{"compound": "Zr2HfO6", "space_group": "P-3m1, trigonal", "method": "r²SCAN", "cell volume V [Å³]": 98.26, "number of formula units Z": 1}
{"compound": "zinc-blende InP", "method": "GFN1-xTB (tight binding)", "cell volume (Z = 4) [Å³]": 213.3}
{"compound": "Ga7P4As3", "space_group": "R3m, rhombohedral", "method": "GFN1-xTB (tight binding)", "volume of the unit cell (hexagonal axes, 42 atoms) [Å³]": 969.4}
{"compound": "Cs2MnCrO4", "space_group": "I-4, tetragonal", "method": "r²SCAN", "cell volume [Å³]": 298.2, "number of formula units Z": 2, "volume per atom [Å³]": 18.64}
{"compound": "WMo3O8", "space_group": "P-6m2", "method": "rev-vdW-DF2", "volume of the unit cell [Å³]": 137.7, "number of formula units Z": 1, "volume per atom [Å³]": 11.48}
{"compound": "La2NBr", "space_group": "P63/mmc, hexagonal", "method": "r²SCAN", "cell volume (8 atoms) [Å³]": 187.2, "volume per atom [Å³]": 23.40}
{"compound": "Au2PdSn", "space_group": "Fm-3m", "method": "r²SCAN", "unit cell volume [Å³]": 287.9, "number of atoms in the cell": 16}
{"compound": "Cs2AgSbI6", "space_group": "P4/mmm", "method": "PBE+D3", "unit cell volume [Å³]": 447.2, "number of formula units Z": 1, "volume per atom [Å³]": 44.72}
{"compound": "Nb2InC MAX phase", "method": "PET-OMAD-S (machine-learned potential)", "volume of the conventional unit cell [Å³]": 124.0, "number of atoms in the cell": 8, "volume per atom [Å³]": 15.51}
{"compound": "NiIn2", "space_group": "P4/mmm, tetragonal", "method": "AM05", "volume of the unit cell (Z = 1) [Å³]": 57.46, "volume per atom [Å³]": 19.15}
{"compound": "IrPS", "space_group": "Pca21, orthorhombic", "method": "HSE06", "unit cell volume (12 atoms) [Å³]": 179.4}
{"compound": "L12 Mn3Sb", "space_group": "Pm-3m, cubic", "method": "r²SCAN", "cell volume [Å³]": 65.04, "number of atoms in the cell": 4}
{"compound": "BaTiP2", "space_group": "R-3m", "method": "r²SCAN", "cell volume (hexagonal axes, Z = 3) [Å³]": 273.5}
{"compound": "Sc3CuO", "space_group": "P4/mbm, tetragonal", "method": "r²SCAN", "unit cell volume [Å³]": 161.8, "number of formula units Z": 2}
{"compound": "Cs5Y6CuSe12", "space_group": "P321, trigonal", "method": "r2SCAN+rVV10", "volume of the unit cell (Z = 2) [Å³]": 1525}
{"compound": "Na2TeO4", "space_group": "I4/mmm, tetragonal", "method": "SevenNet-l3i5 (machine-learned potential)", "cell volume V [Å³]": 189.7, "number of atoms in the cell": 14}
{"compound": "Zr3Au2In", "space_group": "P4/mmm, tetragonal", "method": "PBEsol", "cell volume [Å³]": 118.3, "number of atoms in the cell": 6}
{"compound": "NaTiNbSe4", "space_group": "Cm, monoclinic", "method": "r²SCAN", "volume of the conventional unit cell [Å³]": 330.1, "number of atoms in the cell": 14}
{"compound": "LaAu4In", "space_group": "F-43m, cubic", "method": "r²SCAN", "unit cell volume (24 atoms) [Å³]": 509.8}
{"compound": "Nd2SnS5", "space_group": "Pbam, orthorhombic", "method": "r²SCAN", "volume of the unit cell [Å³]": 354.2, "number of atoms in the cell": 16}
{"compound": "IrCu", "space_group": "Pm-3m, cubic", "method": "HSE06", "conventional cell volume (2 atoms) [Å³]": 25.63}
{"compound": "Li2Hg3Cd6SnTe4Se8", "space_group": "P222, orthorhombic", "method": "r2SCAN+rVV10", "unit cell volume [Å³]": 711.1, "number of atoms in the cell": 24, "volume per atom [Å³]": 29.63}
{"compound": "HoRhIn", "space_group": "P-62m, hexagonal", "method": "r²SCAN", "unit cell volume [Å³]": 187.1, "number of formula units Z": 3, "volume per atom [Å³]": 20.79}
{"compound": "Be7Sn8GeAs16", "space_group": "I-4, tetragonal", "method": "r2SCANh", "unit cell volume (64 atoms) [Å³]": 1453}
{"compound": "CdIn2GeO6", "space_group": "P-6m2, hexagonal", "method": "r²SCAN", "unit cell volume [Å³]": 131.3, "number of atoms in the cell": 10}
{"compound": "CH4", "space_group": "I-43m, cubic", "method": "LDA", "volume of the conventional unit cell [Å³]": 76.80, "number of formula units Z": 2}
{"compound": "MgCo8", "space_group": "I4/mmm", "method": "r²SCAN", "volume of the unit cell (Z = 2) [Å³]": 205.4}
{"compound": "BaPd2Zn9", "space_group": "I41/amd, tetragonal", "method": "r²SCAN", "volume of the unit cell (Z = 4) [Å³]": 805.9, "volume per atom [Å³]": 16.79}
{"compound": "Ca2SrHf2O7", "space_group": "I4/mmm, tetragonal", "method": "MACE-MPA-0 (machine-learned potential)", "volume of the unit cell [Å³]": 343.6, "number of atoms in the cell": 24, "volume per atom [Å³]": 14.32}
{"compound": "SrCaSnP2", "space_group": "Cmc21", "method": "PBEsol", "unit cell volume (20 atoms) [Å³]": 519.7}
{"compound": "Ca2PdAl6", "space_group": "P-3m1, trigonal", "method": "r²SCAN", "unit cell volume (Z = 1) [Å³]": 176.4, "volume per atom [Å³]": 19.60}
{"compound": "SiTe", "space_group": "R3m, rhombohedral", "method": "r²SCAN", "volume of the unit cell (hexagonal axes) [Å³]": 151.9, "number of atoms in the cell": 6}